Y2Ti3Si4 [P21/c] | r²SCAN | conventional cell volume 322.4 Å³ | number of formula units Z 2
Hf$_2$N [No. 164] | HSE12s | volume of the conventional unit cell 46.69 Å³ | number of atoms in the cell 3 | volume per atom 15.56 Å³
NiGe$_3$ [No. 164] | r²SCAN | cell volume 66.28 Å³ | number of formula units Z 1
Zr2Fe [Cmcm] | EAM (force field) | unit cell volume (Z = 4) 216.8 Å³
AsSb$_2$Te$_4$ [No. 166] | BEEF-vdW | volume of the conventional unit cell (hexagonal axes) 682.5 Å³ | number of atoms in the cell 21 | volume per atom 32.50 Å³
Zn$_2$Te$_3$O$_7$(TeO$_3$) [No. 62] | r²SCAN | cell volume (Z = 4) 940.8 Å³ | volume per atom 14.70 Å³
BaSn$_2$O$_5$ [No. 71] | r²SCAN | unit cell volume (16 atoms) 217.4 Å³
In$_3$GaN$_4$ [No. 156] | LAK | cell volume 120.6 Å³ | number of formula units Z 1